Simulation summary

formula & symmetry & theory & result \\
\hline
Ru6Nb5Mg & Immm & r²SCAN & E_above_hull 38 meV atom⁻¹; E_coh per atom 6.28 eV per atom; DOS at E_F 0.67 per eV per atom; bare electronic specific heat coefficient γ 19.1 mJ/(mol K²); volumetric mass density 9.76 g/cc \\
InIr2Nb2 & P4/mbm & r²SCAN & E_above_hull 11 meV atom⁻¹; E_coh per atom 6.38 eV per atom; DOS at E_F 0.51 per eV per atom; bare electronic specific heat coefficient γ 5.95 mJ/(mol K²); volumetric mass density 13.02 g/cc; energy of formation including the spin-orbit interaction -0.475 eV per atom \\
Mn2SrGe2 & I4/mmm & r²SCAN & E_above_hull 0.0 meV atom⁻¹; E_coh per atom 3.72 eV per atom; DOS at E_F 0.18 per eV per atom; bare electronic specific heat coefficient γ 2.15 mJ/(mol K²); volumetric mass density 5.62 g/cc \\
YbTl3Se3 & P2_1/m & r²SCAN+rVV10 & E_above_hull 13 meV atom⁻¹; E_coh per atom 3.46 eV per atom; DOS at E_F 0.41 per eV per atom; bare electronic specific heat coefficient γ 6.86 mJ/(mol K²); volumetric mass density 7.91 g/cc; energy of formation including the spin-orbit interaction -0.936 eV per atom \\
IrRh & I4_1/amd & r²SCAN & E_above_hull 0.0 meV atom⁻¹; E_coh per atom 6.31 eV per atom; DOS at E_F 1.00 per eV per atom; bare electronic specific heat coefficient γ 4.72 mJ/(mol K²); volumetric mass density 17.59 g/cc; energy of formation including the spin-orbit interaction -0.043 eV per atom \\
Zn11PdZr & C2/m & r²SCAN & E_above_hull 21 meV atom⁻¹; E_coh per atom 2.23 eV per atom; DOS at E_F 0.26 per eV per atom; bare electronic specific heat coefficient γ 7.9 mJ/(mol K²); volumetric mass density 7.96 g/cc \\
Ni9CoGe2 & P4/mmm & r²SCAN & E_above_hull 21 meV atom⁻¹; E_coh per atom 4.68 eV per atom; DOS at E_F 0.60 per eV per atom; bare electronic specific heat coefficient γ 16.8 mJ/(mol K²); volumetric mass density 9.28 g/cc \\
NbTi5C3 & C2/m & r²SCAN & E_above_hull 42 meV atom⁻¹; E_coh per atom 6.57 eV per atom; DOS at E_F 0.56 per eV per atom; bare electronic specific heat coefficient γ 11.88 mJ/(mol K²); volumetric mass density 5.10 g/cc \\
Pd3Ti & P6_3/mmc & r²SCAN & E_above_hull 14 meV atom⁻¹; E_coh per atom 4.89 eV per atom; DOS at E_F 0.46 per eV per atom; bare electronic specific heat coefficient γ 4.36 mJ/(mol K²); volumetric mass density 10.32 g/cc \\
Ca4Al5 & P63/mmc & r²SCAN & E_above_hull 0.0 meV atom⁻¹; E_coh per atom 3.24 eV per atom; DOS at E_F 0.49 per eV per atom; bare electronic specific heat coefficient γ 10.35 mJ/(mol K²); volumetric mass density 2.16 g/cc \\
InZr4Mg & Cmmm & r²SCAN & E_above_hull 32 meV atom⁻¹; E_coh per atom 4.65 eV per atom; DOS at E_F 0.82 per eV per atom; bare electronic specific heat coefficient γ 11.52 mJ/(mol K²); volumetric mass density 6.16 g/cc \\
Ga5PtPdBa & Imm2 & r²SCAN & E_above_hull 26 meV atom⁻¹; E_coh per atom 3.88 eV per atom; DOS at E_F 0.28 per eV per atom; bare electronic specific heat coefficient γ 5.36 mJ/(mol K²); volumetric mass density 8.25 g/cc; energy of formation including the spin-orbit interaction -0.623 eV per atom \\
MnY2Ge2 & C2/m & r²SCAN & E_above_hull 0.0 meV atom⁻¹; E_coh per atom 4.68 eV per atom; DOS at E_F 0.15 per eV per atom; bare electronic specific heat coefficient γ 1.75 mJ/(mol K²); volumetric mass density 5.95 g/cc \\
Ag2Br2F & Pnma & r²SCAN & E_above_hull 22 meV atom⁻¹; E_coh per atom 2.52 eV per atom; DOS at E_F 0.67 per eV per atom; bare electronic specific heat coefficient γ 7.90 mJ/(mol K²); volumetric mass density 5.86 g/cc \\
Zn2ScSi2 & C2/m & r²SCAN & E_above_hull 102 meV atom⁻¹; E_coh per atom 3.53 eV per atom; DOS at E_F 0.24 per eV per atom; bare electronic specific heat coefficient γ 2.75 mJ/(mol K²); volumetric mass density 4.58 g/cc \\
PdMo4Zr9 & P6_3/mmc & r²SCAN & E_above_hull 15 meV atom⁻¹; E_coh per atom 5.71 eV per atom; DOS at E_F 1.01 per eV per atom; bare electronic specific heat coefficient γ 33.3 mJ/(mol K²); volumetric mass density 7.52 g/cc \\